Simulation summary

r²SCAN run on PSbSc4Se2 (space group P2/m) finished: conventional cell volume (Z = 1) = 170.4 Å³, volume per atom = 21.30 Å³
PBEsol run on Mn4GaC (space group I422) (remark: not the ground state; doubtful) finished: conventional cell volume (12 atoms) = 119.8 Å³
PET-OMat-S (machine-learned potential) run on Bi2LaLi3 (space group P-3m1) finished: conventional cell volume = 148.2 Å³, number of atoms in the cell = 6, volume per atom = 24.71 Å³
PBEsol run on wurtzite AlP (space group P63mc) finished: conventional cell volume (4 atoms) = 82.14 Å³, volume per atom = 20.53 Å³
HSE06+D3 run on Ge2Li2Te3 (space group R-3m) finished: conventional cell volume (hexagonal axes, Z = 3) = 490.8 Å³
PBE+U run on EuFeGe2Nd2 (space group Pnma) finished: conventional cell volume = 622.3 Å³, number of atoms in the cell = 24, volume per atom = 25.93 Å³
r2SCAN+rVV10 run on Ba2HfO4 (space group I4/mmm) finished: conventional cell volume (Z = 2) = 231.4 Å³, volume per atom = 16.53 Å³
r²SCAN run on Ga3Mg5 (space group I4/mcm) finished: conventional cell volume (Z = 4) = 633.0 Å³
r2SCAN+D3(BJ) run on gold difluoride (space group Immm) finished: conventional cell volume (6 atoms) = 94.06 Å³, volume per atom = 15.68 Å³
PBEsol run on AlLi2NiO4 (space group C2/m) finished: conventional cell volume = 130.3 Å³, number of atoms in the cell = 16
r²SCAN run on Y2MoN4 (space group Pnma) finished: conventional cell volume = 429.0 Å³, number of formula units Z = 4
r²SCAN run on Al2GaN3Zr6 (space group C2/m) finished: conventional cell volume (24 atoms) = 391.3 Å³
SevenNet-0 (machine-learned potential) run on γ′-Fe2NNi2 finished: conventional cell volume (Z = 1) = 54.42 Å³
PBE+D3(BJ) run on Nb4S5Te3 (space group Cm) finished: conventional cell volume = 509.5 Å³, number of formula units Z = 2, volume per atom = 21.23 Å³
PET-OMat-S (machine-learned potential) run on TaNiGeSi (space group Pm) finished: conventional cell volume (8 atoms) = 118.4 Å³
r²SCAN run on AlRbSi (space group P4/nmm) finished: conventional cell volume (Z = 2) = 162.7 Å³, volume per atom = 27.11 Å³
LDA run on CuMgN (space group P42/mmc) finished: conventional cell volume (Z = 2) = 70.65 Å³
r²SCAN run on As2Ba5C (space group P1) finished: conventional cell volume = 2543 Å³, number of atoms in the cell = 64
PBEsol run on AlMgNbRu (space group F-43m) finished: conventional cell volume = 244.5 Å³, number of formula units Z = 4
optB86b-vdW run on S3Sn (space group P21/m) finished: conventional cell volume (8 atoms) = 192.6 Å³
r2SCAN+rVV10 run on NpRb3Te8Y3 (space group R-3m) finished: conventional cell volume (hexagonal axes, 45 atoms) = 1748 Å³
PBEsol run on CuGaZr (space group F-43m) finished: conventional cell volume (Z = 4) = 206.9 Å³, volume per atom = 17.24 Å³
GFN1-xTB (tight binding) run on AsGaInP (space group P-4m2) finished: conventional cell volume = 196.2 Å³, number of formula units Z = 2
MACE-MPA-0 (machine-learned potential) run on Sr4SiGeO8 (space group F222) finished: conventional cell volume = 906.9 Å³, number of atoms in the cell = 56